Calculated properties

Compound	Symmetry	Method	Result
BeCdSe2	Pmn21	DFT (r2SCAN)	cell volume 178.2 Å³; number of atoms in the cell 8
TiNbSi4	F222	PET-OMat-S (machine-learned potential)	cell volume (Z = 4) 347.9 Å³; volume per atom 14.50 Å³
Cs3RbAuBr3	Amm2	PET-OMat-S (machine-learned potential)	cell volume (16 atoms) 785.4 Å³; volume per atom 49.09 Å³
ZrTiCo$_{2}$Si$_{4}$	Pm	DFT-PBEsol	cell volume 106.2 Å³; number of formula units Z 1
skutterudite IrSb$_{3}$	-	vdW-DF-cx	cell volume 804.8 Å³; number of formula units Z 8
α-cristobalite GeO2	P41212	hybrid DFT (HSE06)	cell volume (Z = 4) 187.5 Å³
Fe$_{2}$Co	P$\bar{6}$m2	DFT-PBEsol	cell volume 59.01 Å³; number of atoms in the cell 6
Hg$_{7}$Al	Fm$\bar{3}$m	PET-OMat-S (machine-learned potential)	cell volume 836.7 Å³; number of atoms in the cell 32
La$_{2}$ScAlO$_{6}$	P$\bar{6}$m2	AM05	cell volume (10 atoms) 142.6 Å³; volume per atom 14.26 Å³
ZrCo$_{6}$Tl$_{6}$	Immm	DFT-PBE	cell volume 458.9 Å³; number of formula units Z 2
ordered BSe$_{0.5}$S$_{0.5}$	P3m1	DFT (r2SCAN)	cell volume (8 atoms) 127.0 Å³
Mg$_{2}$Pd$_{3}$Sb	P$\bar{3}$m1	DFT (r2SCAN)	cell volume 99.42 Å³; number of atoms in the cell 6